First-principles data

- tetragonal Cd2SnSiAs4 (I-4, No. 82), Bi_Sn: the study of a defect (r2SCAN+rVV10, along one configuration coordinate) defect luminescence FWHM at 300 K 0.18 eV, HR factor of the defect 3.7
- monoclinic LaV3O9 (P2_1/m, No. 11), Ti_V: the study of a defect (r2SCAN, along one configuration coordinate) defect luminescence FWHM at 300 K 0.58 eV, HR factor of the defect 16.3